Within DFT-r2SCAN, ThCrH8 (space group Amm2) is found to have a ΔHf of -0.22 eV atom⁻¹.